Calculated properties

r2SCAN gives Ga14MnSiAs16 (space group Cm) a total spin moment per formula unit of 0.00 μB.

r2SCAN gives Ni2CoFe4 (space group Fmm2) (remark: another spin order may be lower) a magnetic moment of 14.06 μB/formula unit.

r2SCAN predicts that Mn4MgGe3 (space group P4mm) has a net magnetic moment of 0.02 μB per formula unit.

r2SCAN gives Ag3Co (space group Cmmm) (remark: another spin order may be lower) a net magnetisation per formula unit of 1.86 μ_B.

r2SCAN predicts that Rh3NiY2As4 (space group P-4m2) has a magnetic moment per formula unit of 0.00 μB.

r2SCAN gives Hf2TaWTc3Zn (space group P4mm) a net moment of 0.00 μB/formula unit.

r2SCAN gives Al5In2N4 (space group P3m1) a total magnetic moment of 0.00 μB per formula unit.

r²SCAN+rVV10 gives NpLaCs2S4 (space group P-3m1) a magnetic moment per formula unit of 4.0 μB.

r²SCAN+rVV10 predicts that InCa2SrN (space group P4/mmm) has a net magnetic moment of 0.00 μB/formula unit.

r2SCAN predicts that IrLa4Ge (space group P21/m) has a magnetic moment per formula unit of 0.75 μB.

r2SCAN gives GaBeBS4 (space group I-4) a net magnetisation per formula unit of 0.00 μ_B.

optB86b-vdW gives MnMoAs (space group P4/nmm) a total spin moment per formula unit of 0.00 μB.

r2SCAN gives Ca5Sm2Rh (space group C2/m) (remark: 4f moments left out) a net magnetic moment of 0.00 μB per formula unit.

r2SCAN gives CrMo2B2 (space group P4/mbm) a total magnetization of 0.00 μB per formula unit.

revPBE predicts that Ni3Pt3FeMn (space group Pmm2) (remark: another spin order may be lower) has a net moment of 9.74 μB/formula unit.

r2SCAN predicts that SnZnCu2Se2S2 (space group C2) has a magnetic moment per formula unit of 0.00 μB.

r²SCAN+rVV10 predicts that andalusite-type Al2GeO5 has a net magnetic moment of 0.00 μB/formula unit.

r²SCAN+D3(BJ) gives VHfS2Se2 (space group C2/m) (remark: another spin order may be lower) a net magnetisation per formula unit of 1.05 μ_B.

r2SCAN predicts that Gd3Si2B2 (space group Immm) (remark: the magnetic order is undecided) has a total magnetic moment of 22.79 μB per formula unit.

PBE gives SnRb4O4 (space group P-1) a net magnetisation per formula unit of 0.00 μ_B.

PBEsol gives PdCeSb (space group P63/mmc) (remark: other calculations of this phase find no net moment) a net moment of 1.00 μB/formula unit.

PBEsol+SOC gives VCrTi2Ta2C6 (space group C2) (remark: another spin order may be lower) a total magnetization of 1.04 μB per formula unit.

r2SCAN gives Pd3CoFe2 (space group P2/m) (remark: another spin order may be lower) a magnetic moment of 9.53 μB/formula unit.

r2SCAN predicts that NbFePb2O6 (space group Fm-3m) (remark: not the ground state; doubtful: two programs disagree under PBEsol) has a total spin moment of 5.0 μB per formula unit.

PBE+U gives V3GeO8 (space group C2) (remark: another spin order may be lower) a total magnetic moment of 3.0 μB per formula unit.

r²SCAN+U+rVV10 gives copper metagermanate (space group P-1) a total spin moment per formula unit of 0.00 μB.

r2SCAN predicts that Mg3CuAu9Zn7 (space group Pmmm) has a total magnetic moment of 0.00 μB per formula unit.

PBE predicts that cobalt ferrite (space group Imma) has a magnetic moment per formula unit of 3.00 μB.

r²SCAN+rVV10 predicts that AgCNO (space group Cmcm) has a net moment per formula unit of 0.00 μB.

r2SCAN gives Ga3Co8Ti4Ge (space group R-3m) a net magnetic moment of 0.00 μB per formula unit.

r2SCAN predicts that LiMn2Pd3 (space group I41/amd) has a net magnetic moment of 0.00 μB per formula unit.

HISS gives neptunium diselenide (space group P4/nmm) (remark: another spin order may be lower) a total magnetic moment of 3.88 μB per formula unit.